GGA-PBEsol run on rhombohedral Zn5S3Se2 [R3m] finished: unit-cell volume (hexagonal axes) = 614.3 Å³, number of formula units Z = 3